First-principles data

Task: estimate the r2SCAN result for monoclinic AmCuS$_{2}$ (P2$_{1}$/c).
Answer: local magnetic moment on Cu -0.09 μB and local magnetic moment on Am 5.96 μB

Task: estimate the HSE06 result for triclinic BiCdSb (P$\bar{1}$).
Answer: calculated fundamental gap including spin–orbit effects 0.00 eV